formula, space group, method, result
bayerite Al(OH)3, P21/c, r2SCAN+rVV10, volume per atom 7.1 A^3/atom
K3CeAc2S6, C2/m, r2SCAN+rVV10 shifted to the HSE06 gap, "RI (λ = 589 nm, ⊥ ab plane) 1.94; index of refraction along b at a wavelength of 589 nm 2.03; refractive index for 589 nm light polarised parallel to the a-axis 2.03"